DFT results

amorphous Zr63Ta20La17 oxide was studied in r2SCAN+rVV10 (remark: a learned potential made the glass), where its vibrational entropy at 300 K equals 2.41 k_B per atom and its ZPVE equals 66.7 meV atom⁻¹.

tetragonal La2PdHgSb2O2 in P-4m2, no. 115 was studied in PBEsol+DMFT, where its electronic specific heat coefficient equals 5.424 mJ/(mol K²).

Experiment gives Te (P3121) a cohesive energy of 197 kJ/mol (heat of atomisation). Experiment gives Te (amorphous) a formation enthalpy of 2.7 kcal/mol (298 K, relative to crystalline Te). Experiment gives Te (rhombic) a density of 6.24 g/cm³ (293 K). Within r2SCAN+rVV10, cubic tellurium (Te) in Pm-3m, no. 221 is found to have a hull distance of 66 meV atom⁻¹, an atomization energy per atom of 2.44 eV per atom, a N(EF) of 0.54 per eV per atom, a band value of the electronic specific heat coefficient of 1.27 mJ/(mol K²), a mass per unit volume of 6.64 g/cc and a formation energy per atom including spin-orbit coupling of 0.061 eV per atom.

Within r2SCAN+U+rVV10, monoclinic MnIF2 in C2/m, no. 12 is found to have a hull distance of 158 meV atom⁻¹, a N(EF) of 0.17 per eV per atom, a band value of the electronic specific heat coefficient of 1.60 mJ/(mol K²), a mass per unit volume of 4.79 g/cc and a formation energy per atom including spin-orbit coupling of -2.054 eV per atom.

cubic ReNiSn in P-43m, no. 215 (P = 15 GPa) was studied in PBEsol+DMFT, where its electronic specific heat coefficient equals 8.379 mJ/(mol K²).

LiBeAs in P4/nmm was studied in r²SCAN, where its Cv (T = 50 K) equals 9.3 J/(mol K), its Cv (T = 100 K) equals 28.8 J/(mol K), its Cv (T = 200 K) equals 53.4 J/(mol K), its Cv (T = 298 K) equals 63.3 J/(mol K), its Cv (T = 600 K) equals 71.7 J/(mol K) and its Cv (T = 1000 K) equals 73.5 J/(mol K).

Within r²SCAN, tetragonal Ca2Pd4ZnGe3 in P-4m2, no. 115 is found to have a hull distance of 39 meV atom⁻¹, an atomization energy per atom of 4.07 eV per atom, a N(EF) of 0.47 per eV per atom, a band value of the electronic specific heat coefficient of 11.1 mJ/(mol K²) and a mass per unit volume of 7.02 g/cc.

orthorhombic VFeNi4 in Cmmm, no. 65 was studied in PBEsol+DMFT, where its electronic specific heat coefficient equals 36.036 mJ/(mol K²).

Within r2SCAN+rVV10, Ag3AlTe4 in I-42m is found to have a hull distance of 88 meV atom⁻¹, an atomization energy per atom of 3.05 eV per atom, a N(EF) of 0.71 per eV per atom, a band value of the electronic specific heat coefficient of 13.28 mJ/(mol K²), a mass per unit volume of 5.89 g/cc and a formation energy per atom including spin-orbit coupling of -0.146 eV per atom.

Within r²SCAN, amorphous W54Ta38Ir8 (remark: a learned potential made the glass; some cells are partly ordered) is found to have a N(EF) of 0.72 per eV per atom and a Sommerfeld parameter γ without mass enhancement of 2.0 ×10⁻⁴ k_B/K per atom.

orthorhombic NiPd4Al in Cmmm, no. 65 was studied in r²SCAN, where its hull distance equals 6 meV atom⁻¹, its atomization energy per atom equals 4.55 eV per atom, its N(EF) equals 0.51 per eV per atom, its band value of the electronic specific heat coefficient equals 7.20 mJ/(mol K²) and its mass per unit volume equals 10.18 g/cc.

orthorhombic Ba2Pt4In3 in Cmce, no. 64 was studied in r²SCAN, where its hull distance equals 64 meV atom⁻¹, its atomization energy per atom equals 4.52 eV per atom, its N(EF) equals 0.40 per eV per atom, its band value of the electronic specific heat coefficient equals 8.46 mJ/(mol K²), its mass per unit volume equals 11.28 g/cc and its formation energy per atom including spin-orbit coupling equals -0.699 eV per atom.

Within r²SCAN, tetragonal BiPtScO6 in P4_2nm, no. 102 is found to have a phonon entropy Sph(50 K) of 10.8 J/(mol K), a phonon entropy Sph(100 K) of 42.3 J/(mol K), a phonon entropy Sph(200 K) of 112.5 J/(mol K), a phonon entropy Sph(298 K) of 172.8 J/(mol K), a phonon entropy Sph(600 K) of 306.9 J/(mol K) and a phonon entropy Sph(1000 K) of 415.8 J/(mol K).

Within r²SCAN, MgAg6Au5 in C2/m is found to have a hull distance of 36 meV atom⁻¹, an atomization energy per atom of 3.14 eV per atom, a N(EF) of 0.28 per eV per atom, a band value of the electronic specific heat coefficient of 7.9 mJ/(mol K²), a mass per unit volume of 13.21 g/cc and a formation energy per atom including spin-orbit coupling of -0.141 eV per atom.

Within r²SCAN, cubic Zr3Ni3Sb4 in I-43d, no. 220 is found to have a Cv (T = 50 K) of 73 J/(mol K), a Cv (T = 100 K) of 165 J/(mol K), a Cv (T = 200 K) of 222 J/(mol K), a Cv (T = 298 K) of 236 J/(mol K), a Cv (T = 600 K) of 246 J/(mol K) and a Cv (T = 1000 K) of 248 J/(mol K).

Ti2Ag in Cmcm was studied in r²SCAN, where its hull distance equals 63 meV atom⁻¹, its atomization energy per atom equals 4.06 eV per atom, its N(EF) equals 0.83 per eV per atom, its band value of the electronic specific heat coefficient equals 5.88 mJ/(mol K²) and its mass per unit volume equals 6.56 g/cc.

orthorhombic HfPd6Zn5 in Cmmm, no. 65 was studied in r²SCAN, where its hull distance equals 16 meV atom⁻¹, its atomization energy per atom equals 3.81 eV per atom, its N(EF) equals 0.25 per eV per atom, its band value of the electronic specific heat coefficient equals 7.2 mJ/(mol K²), its mass per unit volume equals 10.84 g/cc and its formation energy per atom including spin-orbit coupling equals -0.613 eV per atom.

Within r²SCAN, WMnCo in Imma is found to have a hull distance of 188 meV atom⁻¹, an atomization energy per atom of 5.25 eV per atom, a N(EF) of 0.57 per eV per atom, a band value of the electronic specific heat coefficient of 4.02 mJ/(mol K²), a mass per unit volume of 13.22 g/cc and a formation energy per atom including spin-orbit coupling of 0.071 eV per atom.

Within r2SCAN+rVV10, tetragonal CaAg2BiSb in P4/nmm, no. 129 is found to have a hull distance of 122 meV atom⁻¹, an atomization energy per atom of 3.14 eV per atom, a N(EF) of 0.21 per eV per atom, a band value of the electronic specific heat coefficient of 2.50 mJ/(mol K²), a mass per unit volume of 7.51 g/cc and a formation energy per atom including spin-orbit coupling of -0.346 eV per atom.

NbWPd8 in P4/m was studied in PBEsol+DMFT, where its electronic specific heat coefficient equals 14.85 mJ/(mol K²).

Within PBEsol+DMFT, orthorhombic CoPt in Pnma, no. 62 is found to have an electronic specific heat coefficient of 37.72 mJ/(mol K²).

Within r²SCAN, triclinic Pd5Pt2Au2 in P-1, no. 2 is found to have a hull distance of 51 meV atom⁻¹, an atomization energy per atom of 4.32 eV per atom, a N(EF) of 1.23 per eV per atom, a band value of the electronic specific heat coefficient of 26.19 mJ/(mol K²), a mass per unit volume of 15.6 g/cc and a formation energy per atom including spin-orbit coupling of -0.030 eV per atom.

trigonal TaNbCAs in P-3m1, no. 164 was studied in r²SCAN, where its hull distance equals 28 meV atom⁻¹, its atomization energy per atom equals 6.93 eV per atom, its N(EF) equals 0.31 per eV per atom, its band value of the electronic specific heat coefficient equals 2.96 mJ/(mol K²), its mass per unit volume equals 10.48 g/cc and its formation energy per atom including spin-orbit coupling equals -0.709 eV per atom.

monoclinic La4IrIn2 in C2/m, no. 12 was studied in r²SCAN, where its hull distance equals 34 meV atom⁻¹, its atomization energy per atom equals 4.59 eV per atom, its N(EF) equals 1.02 per eV per atom, its band value of the electronic specific heat coefficient equals 16.73 mJ/(mol K²), its mass per unit volume equals 7.30 g/cc and its formation energy per atom including spin-orbit coupling equals -0.636 eV per atom.